First-principles data

r2SCAN predicts that AgRhS2 [R3m] has a hot-electron cooling rate −dE/dt from polar LO-phonon emission of 0.166 eV/ps, a hot-electron mass of 0.339 m₀ and a dielectric factor 1/ε_∞ − 1/ε_0 in the Fröhlich cooling rate of 0.0328.